DFT results

Task: estimate the r²SCAN+rVV10 result for Bi2Te2BrCl (space group No. 156).
Answer: energy above the ground-state hull 0.0 meV per atom, cohesive energy 2.78 eV/atom, density 6.41 g cm⁻³ and DFT+SOC formation energy -0.557 eV/atom

Task: estimate the HSE06 result for MgTiO3 (space group R32) (R32 order with 12% unlike pairs).
Answer: calculated band gap 2.33 eV
When MgTiO3 (R-3) is measured, the band gap is 3.7 eV (298 K).

Q: What does r²SCAN with hybrid band edges give for amorphous Hf0.6Ga0.4O1.31N0.33 on SiGe3 (remark: a learned potential made the glass; this method failed its lab check)?
A: The electron tunneling barrier is 1.472 eV and the hole tunneling barrier is 2.472 eV.

Q: What does HSE06 give for SrCdAsF (space group No. 129)?
A: The calculated direct band gap is 1.63 eV and the calculated Eg (with SOC) is 1.55 eV.

Q: What does r2SCAN give for La6CoRh2Au (space group No. 146)?
A: The bulk modulus K is 32 GPa.

Task: estimate the r2SCAN result for La3N2Se (space group P-3m1).
Answer: interband imaginary permittivity ε″ at 0.5 eV 0.42, interband imaginary permittivity ε″ at 0.75 eV 8.0, interband imaginary permittivity ε″ at 1 eV 17, interband imaginary permittivity ε″ at 1.25 eV 5.1, interband imaginary permittivity ε″ at 1.5 eV 2.6 and interband imaginary permittivity ε″ at 2 eV 0.64

Q: What does r2SCAN give for MoPt5Cu4 (space group P4/mmm) (+2% biaxial strain in the (001) plane, other dimensions held)?
A: The mean distance to the closest neighbouring atom is 2.680 Å, the minimum first-shell distance around Mo is 2.756 Å and the longest center-to-vertex distance in the Mo coordination polyhedron is 2.820 Å.

Task: estimate the HSE06 result for BaSiF6 (space group No. 166) (uniaxial strain ∥ [0001]: +2%).
Answer: unit cell dimension a 7.221 Å, unit-cell parameter c 7.156 Å, density 4.307 g cm⁻³, mean distance to the closest neighbouring atom 1.833 Å, minimum first-shell distance around Ba 2.809 Å and longest center-to-vertex distance in the Ba coordination polyhedron 2.918 Å
When unstrained BaSiF6 (R-3m) is measured, a = 7.198, c = 7.02 Å (180 K) and the density is 4.279 g/cm³ (288 K).